Simulation summary

According to DFT (PBE), TiCd (P4/nmm, tetragonal) has a unit cell volume of 76.91 Å³, a number of atoms in the cell of 4 and a volume per atom of 19.23 Å³. According to r2SCAN meta-GGA, Hf8Si8PS7 (P4mm, tetragonal) has a unit cell volume of 399.6 Å³, a number of formula units Z of 1 and a volume per atom of 16.65 Å³. At the PET-OMat-S (machine-learned potential) level, Cr2TiTaN4 (Cm) shows a unit cell volume of 304.4 Å³, a number of formula units Z of 4 and a volume per atom of 9.512 Å³. According to r2SCAN+U, AlVWO6 (Cmmm) has a unit cell volume of 365.0 Å³ and a number of atoms in the cell of 36. At the DFT (PBEsol) level, Ag2Cu2Al (I4mm, tetragonal) shows a unit cell volume of 141.3 Å³ and a number of formula units Z of 2. According to DFT (PBEsol), Hf2WNb2N5 (Immm, orthorhombic) has a unit cell volume (20 atoms) of 214.0 Å³. At the r2SCAN+rVV10 level, Sc2GeBr2 (R-3m) shows a unit cell volume (hexagonal axes, Z = 3) of 368.7 Å³. According to r2SCAN meta-GGA, YRhB4 (Pbam, orthorhombic) has a unit cell volume (Z = 4) of 244.6 Å³. At the DFT (PBE) level, CsMn2Bi2 (I4/mmm, tetragonal) (remark: not the ground state) shows a unit cell volume of 336.6 Å³ and a number of atoms in the cell of 10. At the DFT (PBE) level, YNi2 (P6/mmm) shows a unit cell volume of 52.17 Å³, a number of formula units Z of 1 and a volume per atom of 17.39 Å³. According to r2SCAN meta-GGA, MgCd3S4 (Amm2) has a unit cell volume (16 atoms) of 395.3 Å³. At the r2SCAN meta-GGA level, HfZr2Pd (P4/mmm, tetragonal) shows a unit cell volume (4 atoms) of 81.76 Å³. At the DFT (PBEsol) level, Ca2WTeO8 (I-4, tetragonal) shows a unit cell volume (24 atoms) of 309.1 Å³ and a volume per atom of 12.88 Å³. At the MACE-MPA-0 (machine-learned potential) level, CaCdBi2S4Br2 (C2/m, monoclinic) shows a unit cell volume (20 atoms) of 544.3 Å³ and a volume per atom of 27.21 Å³. According to r2SCAN meta-GGA, CuZnBi (F-43m, cubic) has a unit cell volume (12 atoms) of 241.3 Å³ and a volume per atom of 20.11 Å³. At the DFT (PBEsol) level, Hg5SSeTe3 (Cm) shows a unit cell volume of 625.8 Å³ and a number of atoms in the cell of 20.